Simulation summary

Ti$_{5}$S$_{8}$ (space group C2/m) | r²SCAN | area-averaged γ of the equilibrium crystal shape (ECS): 0.46 J m-2 | dominant facet family's share of the equilibrium crystal shape (ECS) area: 70 % | degree of flatness of the equilibrium particle shape: 1.11 | elongation of the Wulff shape: 1.29 | equilibrium crystal shape (ECS) sphericity Ψ: 0.83 | energy of formation of a 5 nm nanocrystal: -1.531 eV/atom
ZnNi$_{12}$O$_{16}$H$_{10}$F$_{4}$ (space group C2/m) | r2SCAN+U | area-averaged γ of the equilibrium crystal shape (ECS): 0.50 J m-2 | dominant facet family's share of the equilibrium crystal shape (ECS) area: 29 % | degree of flatness of the equilibrium particle shape: 1.14 | elongation of the Wulff shape: 2.86 | equilibrium crystal shape (ECS) sphericity Ψ: 0.78 | energy of formation of a 5 nm nanocrystal: -1.323 eV/atom
GeS (space group P213) | r2SCAN+rVV10 | area-averaged γ of the equilibrium crystal shape (ECS): 0.43 J m-2 | degree of flatness of the equilibrium particle shape: 1 | elongation of the Wulff shape: 1 | equilibrium crystal shape (ECS) sphericity Ψ: 0.92 | energy of formation of a 5 nm nanocrystal: -0.154 eV/atom